DFT results

crystal  symmetry  system  method  result
NiPdF4  I-4m2  -  r²SCAN+U fit to orders  mean-field Néel temperature by the fit to orders 517 K
rutile MnF₂  P4₂/mnm, no. 136  -  r²SCAN+rVV10 fit to orders, mean field  mean-field Néel temperature by the fit to orders 134 K
K₂FeIO₆  Fm-3m, no. 225  transition: Néel  r²SCAN+U fit to orders  mean-field Néel temperature by the fit to orders 132 K; Curie-Weiss temperature by the fit to orders -395 K; magnon bandwidth by the fit to orders 27 meV; magnon speed by the fit to orders 16.2 km/s
V₅O₄F₂  P-3m1, no. 164  transition: Néel  r²SCAN+U+rVV10 fit to orders  mean-field Néel temperature by the fit to orders 1086 K; Curie-Weiss temperature by the fit to orders -1880 K; magnon bandwidth by the fit to orders 222 meV